crystal & space group & system & theory & remark & result \\
\hline
TiV4W3 & P4/mmm & - & r²SCAN & - & states at the Fermi level per eV per atom of its element (Ti 3d) 1.06; states at the Fermi level per eV per atom of its element (V 3d) 1.02; states at the Fermi level per eV per atom of its element (W 5d) 0.52 \\
SnH$_5$C$_2$PO$_3$ & Cc & hole transport & HSE06 + SOC & - & Seebeck coefficient at 600 K (doping 1e+18 per cm³) 798 μV/K; Seebeck coefficient at 600 K (doping 1e+19 per cm³) 600 μV/K; Seebeck coefficient at 600 K (doping 1e+20 per cm³) 401 μV/K; Seebeck coefficient at 600 K (doping 1e+21 per cm³) 201 μV/K \\
O$_7$S$_2$Zn & P-1 & - & r²SCAN shifted to the HSE06 gap & - & refractive index at long wavelengths 1.59; electronic permittivity 2.54; refractive index at 589 nm 1.61; birefringence at long wavelengths 0.014; birefringence at 589 nm 0.014; Abbe number 75 \\
hexagonal Ge$_2$Sb$_2$Te$_5$ & P-3m1 & - & r²SCAN+rVV10 & - & states at Fermi level with spin-orbit coupling 0.002 per eV per atom \\
AgCu$_2$Zn$_6$ & C2/m & - & r²SCAN & - & mean Bader charge (Cu) -0.16 e; mean Bader charge (Ag) -0.22 e; mean Bader charge (Zn) 0.09 e \\
Al$_4$LaSc & F-43m & 1 + 1 superlattice & LDA & - & volume 19.4 Å³ per atom \\
Ag3Pt3Te8 & R-3m & - & r²SCAN+rVV10 & - & states at the Fermi level 0.57 per eV per atom \\
Ga$_3$InSe$_2$Te$_2$ & R3m & +1% biaxial strain in the (0001) plane, other dimensions held & HSE06+D3(BJ) & - & lowest optical phonon at the zone centre (negative if imaginary) 22.76 cm⁻¹ \\
Ge$_2$PbSi$_2$ & R3m & - & PBEsol & - & lowest optical phonon at the zone centre (negative if imaginary) 30.15 cm⁻¹; mean lattice thermal conductivity at 300 K 15.49 W/(m K); lattice thermal conductivity across the c axis at 300 K 19.47 W/(m K); mean lattice thermal conductivity at 300 K with a single isotope of each element 16.80 W/(m K) \\
Cr$_2$O$_7$Zn$_2$ & Cm & - & HSE06 & - & sizes of the largest moments within atomic spheres (Cr) 1.57 μB \\
Ac$_2$LaO$_6$Y & P2$_1$/c & - & r²SCAN & - & energy of formation -3.65 eV per atom \\
AuYZn & P-62m & - & r²SCAN & - & states at the Fermi level 0.63 per eV per atom \\
monoclinic Ga$_2$Se$_3$ & - & - & r²SCAN & - & isochoric specific heat at 298 K 0.312 J/(g K) \\
Zn$_{12}$Zr & I4/mmm & - & r²SCAN & - & colour CIELAB (L*) 81; colour CIELAB (a*) -1; colour CIELAB (b*) -5; colour CIELAB (C*) 5 \\
Ca2MgAsP & Cmc21 & - & r²SCAN & - & vibrational free energy (50 K) 36 meV/atom; vibrational free energy (100 K) 33 meV/atom; vibrational free energy (200 K) 17 meV/atom; vibrational free energy (298 K) -9 meV/atom; vibrational free energy (600 K) -132 meV/atom; vibrational free energy (1000 K) -354 meV/atom \\
BBa$_2$Pt$_6$Si & R-3m & - & r²SCAN & - & field gradient Vzz (Ba) -4.74 ×10²¹ V/m²; field gradient's asymmetry (Ba) 0.00; quadrupole coupling size (Ba) 27.0 MHz; highest NQR line (Ba) 13.5 MHz; field gradient Vzz (Si) -4.32 ×10²¹ V/m²; field gradient's asymmetry (Si) 0.00 \\
amorphous Si92Mg8 oxide & - & - & r²SCAN+rVV10 & a learned potential made the glass; the cells have voids; this method failed its lab check; its conductivities tend to be low & Allen-Feldman thermal conductivity at 300 K 0.940 W/(m K); thermal diffusivity at 300 K 0.553 mm²/s \\
Ag$_3$Ni$_2$O$_4$ & P6$_3$/mmc & - & r²SCAN & - & site moments (Ni) 0.97 μB \\
RuO2 & C2/m & (001) surface, 10.8 Å film & LDA & - & density of states within about 0.2 eV of the Fermi level 0.639 states/eV per atom \\
NpS$_4$SrTl$_2$ & P2/m & - & r²SCAN+rVV10 & - & mean Bader charge (Tl) 0.60 e; mean Bader charge (Sr) 1.51 e; mean Bader charge (Np) 2.02 e; mean Bader charge (S) -1.18 e \\
CeMgNSb & P4/nmm & (102) facet & r²SCAN & - & surface energy 0.56 J/m² \\
C$_{28}$H$_8$F$_{10}$S$_4$ & P-1 & - & r²SCAN+rVV10 & - & energy above hull 331 meV/atom; cohesive energy 5.42 eV/atom; density 1.93 g/cm³ \\
AsCa$_4$NTe & Cmcm & - & r²SCAN+rVV10 and r²SCAN & - & mean longitudinal polar phonon 29 meV \\
Na$_7$NbO$_6$ & P2$_1$3 & - & r²SCAN & - & volume 14.6 Å³ per atom \\
Pt$_2$Tc & P-3m1 & - & optB86b-vdW & - & density 18.12 g/cm³; energy above competing phases 85 meV/atom; states at Fermi level 1.12 per eV per atom \\
Al$_3$Ti$_2$Zn & P6$_3$/mmc & - & r²SCAN & - & density 4.335 g/cm³; mean distance to the nearest neighbour 2.641 Å; lattice constant a 5.144 Å; lattice constant c 8.093 Å; mean distance from the Ti site to its 16 nearest neighbours 3.010 Å \\
B$_2$H$_{12}$Li$_2$N$_2$ & P2$_1$2$_1$2$_1$ & - & r²SCAN+rVV10 & - & energy above hull 121 meV/atom; cohesive energy 3.28 eV/atom; density 0.88 g/cm³ \\
cubic perovskite O$_3$PaRb & - & - & r²SCAN & - & calculated band gap 3.38 eV \\
Ce$_3$GaMnS$_7$ & P6$_3$ & at 600 K & r²SCAN & - & frequency below which heat is carried in 100 nm grains (50%) 37 cm-1; frequency below which heat is carried in 100 nm grains (90%) 99 cm-1 \\
spinel N$_4$Sn$_3$ & Fd-3m & $\mathrm{V_{N}}$ & HSE06 & - & transition level above valence band (+3/+2) 0.63 eV; transition level below conduction band (+3/+2) 1.00 eV; transition level above valence band (+2/+1) 0.68 eV; transition level below conduction band (+2/+1) 0.96 eV; transition level above valence band (+1/0) 1.64 eV; transition level below conduction band (+1/0) 0.00 eV \\
Pb$_3$SeTe$_3$Zn & P3m1 & - & PBEsol & without LO-TO splitting & top optical phonon 182 cm⁻¹ \\
MgO$_8$Si$_2$V$_3$ & Cmcm & - & derived from the RPA on the spins' coupling (on r²SCAN+U's orbitals) & - & lead of the best antiparallel order over parallel spins by the RPA 277 meV per magnetic atom \\